Calculated properties

compound & space group & system & method & result \\
\hline
YAM (Y₄Al₂O₉) & - & - & HSEsol & enthalpy of formation -3.63 eV/atom \\
Fe₂(SO₄)₃ & R3̄, No. 148 & - & r²SCAN+U & centroid of the Fe-projected phonon DOS 242 cm⁻¹; centroid of the S-projected phonon DOS 689 cm⁻¹; centroid of the O-projected phonon DOS 513 cm⁻¹ \\
Zn2Ge2P2SbAs & P1 & +2.4% biaxial strain in the (001) plane, other dimensions held & r²SCAN+D3(BJ)-ATM & E_strain 12.48 meV atom⁻¹; ⟨σ∥⟩ (tension positive) 3.558 GPa \\
MgPt₂In₄ & R3̄m, No. 166 & - & DFT-r2SCAN & hyperbolic bandwidth 0.00 eV; average imaginary part of the interband relative permittivity (800–2500 nm) 46 \\